DFT (PBEsol) predicts that Na2CsAs (No. 225) has a unit cell volume (Z = 4) of 450.4 Å³.

rev-vdW-DF2 predicts that SnTiZrS6 (No. 146) has a cell volume V (hexagonal axes) of 583.2 Å³ and a number of atoms in the cell of 27.